Calculations on Y4SbPSe2 (P2/m) with r2SCAN+rVV10 yield a plasma frequency of 4.12 eV, a rms Fermi velocity of 6.64 ×10⁵ m/s, a resistivity times mean free path of 20.2 ×10⁻¹⁶ Ω m², a lowest plasma frequency of 3.76 eV, a highest plasma frequency of 4.32 eV and a resistivity times mean free path along best axis of 18.5 ×10⁻¹⁶ Ω m². Calculations on SrCaMg (I4mm) with r2SCAN meta-GGA yield a plasma frequency of 4.31 eV, a rms Fermi velocity of 4.92 ×10⁵ m/s, a resistivity times mean free path of 14.9 ×10⁻¹⁶ Ω m², a lowest plasma frequency of 4.31 eV, a highest plasma frequency of 4.32 eV and a resistivity times mean free path along best axis of 14.5 ×10⁻¹⁶ Ω m². Calculations on MgCu5Ga7 (Imm2) with r2SCAN meta-GGA yield a plasma frequency of 5.46 eV, a rms Fermi velocity of 8.43 ×10⁵ m/s, a resistivity times mean free path of 14.8 ×10⁻¹⁶ Ω m², a lowest plasma frequency of 4.68 eV, a highest plasma frequency of 5.82 eV and a resistivity times mean free path along best axis of 13.1 ×10⁻¹⁶ Ω m². With r2SCAN meta-GGA, we obtain for LiPa8S17 (C2/m) a plasma frequency of 0.41 eV, a rms Fermi velocity of 0.66 ×10⁵ m/s, a resistivity times mean free path of 215 ×10⁻¹⁶ Ω m², a lowest plasma frequency of 0.27 eV, a highest plasma frequency of 0.49 eV and a resistivity times mean free path along best axis of 153 ×10⁻¹⁶ Ω m².